First-principles data

1. Zr2Cu3AgSi4 (C222): r2SCAN mean nearest-neighbour (NN) distance of silver for a coordination number of 8 2.567 angstrom